DFT results

[PBEsol] Ga7Sb5As2 in R3m: unit-cell volume (hexagonal axes) = 1128 Å³, number of atoms in the cell = 42
[LDA] Mg2PbZnS4 in Pm: unit cell volume (Z = 1) = 179.1 Å³, volume per atom = 22.39 Å³
[r2SCAN] ZrTaBe4 in F-43m: cell volume = 296.4 Å³, number of formula units Z = 4, volume per atom = 12.35 Å³
[SevenNet-l3i5 (machine-learned potential)] ZrHf3Si8 in Cm: unit cell volume = 396.5 Å³, number of atoms in the cell = 24, volume per atom = 16.52 Å³
[HSE06] Cs3LuH6 in P2_1/c: cell volume (40 atoms) = 958.4 Å³
[MACE-MPA-0 (machine-learned potential)] MgSO in Imm2: volume of the conventional unit cell (6 atoms) = 88.35 Å³, volume per atom = 14.72 Å³
[r2SCAN] PtCu6Pb in P-6m2: unit cell volume (8 atoms) = 109.2 Å³
[MACE-MPA-0 (machine-learned potential)] Fe2S3 in R-3: unit cell volume (hexagonal axes) = 427.5 Å³, number of formula units Z = 6
[r2SCAN] Ce6Pa4O19 in Cm: unit cell volume = 836.9 Å³, number of atoms in the cell = 58
[r2SCAN] Ge2WSe7 in Pc: volume of the conventional unit cell = 1212 Å³, number of atoms in the cell = 40
[r²SCAN+SOC] PdNi2AgSn2 in Cmmm: volume of the unit cell (Z = 2) = 213.8 Å³, volume per atom = 17.82 Å³
[r2SCAN] Au3In in I4/mmm: unit-cell volume (8 atoms) = 147.4 Å³
[PET-OMat-S (machine-learned potential)] LiScCr2O4 in Pmmm: volume of the unit cell (Z = 1) = 95.07 Å³, volume per atom = 11.88 Å³
[SG4] Cd2SnGeP4 in Fmm2: unit cell volume = 750.3 Å³, number of atoms in the cell = 32
[r2SCAN] Li2PaGeSe4 in P2/m: unit cell volume (8 atoms) = 183.0 Å³
[LDA] NbNiSi3 in Cmmm: cell volume V = 278.7 Å³, number of formula units Z = 4, volume per atom = 13.93 Å³
[PET-OMat-S (machine-learned potential)] ZrPd3Si2 in P6/mmm: conventional cell volume = 97.85 Å³, number of formula units Z = 1, volume per atom = 16.31 Å³
[r²SCAN+rVV10] NiSeO3 in Pnma: conventional cell volume = 214.8 Å³, number of formula units Z = 4
[r²SCAN+rVV10] HfRuIrAl in F-43m: unit cell volume (16 atoms) = 242.1 Å³
[r2SCAN] In4As3P in P-43m: unit cell volume = 221.7 Å³, number of formula units Z = 1
[r2SCAN] Fe2AlS4 in Fd-3m: unit cell volume = 1018 Å³, number of atoms in the cell = 56, volume per atom = 18.18 Å³
[r2SCAN] Y3C in R-3m: unit-cell volume (hexagonal axes, Z = 3) = 309.1 Å³, volume per atom = 25.76 Å³
[vdW-DF3-opt2] Ga2Sn2S5 in Pna2_1: unit cell volume (Z = 4) = 843.1 Å³
[r2SCAN] BaSrZn6In in P3m1: cell volume = 198.5 Å³, number of formula units Z = 1